HSE06 run on CsNbCl6 (F-43m, cubic) finished: unit cell volume = 1191 Å³, number of formula units Z = 4
PBEsol+D3(BJ) run on KAsF4 (C2) finished: unit cell volume = 191.5 Å³, number of formula units Z = 2, volume per atom = 15.95 Å³
PBEsol run on Zr2Mo5CrN8 (P2/m, monoclinic) finished: unit cell volume (Z = 1) = 161.3 Å³
PBEsol run on CaCdP (C2/m, monoclinic) finished: unit cell volume (Z = 4) = 280.6 Å³
PBE run on LaCrN2 (P4/mmm) finished: unit cell volume (4 atoms) = 53.04 Å³
r2SCAN run on Ba3SrSi6 (Amm2) finished: unit cell volume (20 atoms) = 536.3 Å³
r2SCAN run on Bi12GeO20 (I23) finished: unit cell volume = 1059 Å³, number of atoms in the cell = 66, volume per atom = 16.04 Å³
r2SCAN run on Hf2AlC MAX phase (P63/mmc, hexagonal) finished: unit cell volume = 132.4 Å³, number of formula units Z = 2
PBEsol run on LaVO4 (P4/nbm, tetragonal) finished: unit cell volume (Z = 2) = 156.9 Å³, volume per atom = 13.08 Å³
PBEsol run on SnGe3Si2N8 (Pm) finished: unit cell volume = 173.3 Å³, number of atoms in the cell = 14
PBEsol run on Hg4SSeTe2 (Fmm2, orthorhombic) finished: unit cell volume = 985.7 Å³, number of formula units Z = 4
r2SCAN+rVV10 run on CsW4S8 (P-1, triclinic) finished: unit cell volume (13 atoms) = 318.6 Å³
PBE run on Ca2ZnBi2 (Ibam, orthorhombic) finished: unit cell volume = 610.6 Å³, number of formula units Z = 4, volume per atom = 30.53 Å³
MACE-MPA-0 (machine-learned potential) run on TiAu2 (I4/mmm, tetragonal) finished: unit cell volume (Z = 2) = 103.3 Å³
PBEsol run on Bi5SbAs3Se3 (Cm, monoclinic) finished: unit cell volume (24 atoms) = 634.6 Å³, volume per atom = 26.44 Å³
PBE run on SrLaScO4 (I4mm, tetragonal) finished: unit cell volume = 208.8 Å³, number of formula units Z = 2, volume per atom = 14.91 Å³